Computed values

| Compound | Theory | Mean linear thermal expansion coefficient at 300 K [10⁻⁶/K] | Mean Grüneisen parameter at 300 K | Heat capacity at constant pressure at 300 K [J/(mol K)] | Entropy at 298.15 K [J/(mol K)] |
|---|---|---|---|---|---|
| B1 ScP | PET-OMAD-S (machine-learned potential) | 11.34 | 1.663 | 44.82 | 46.82 |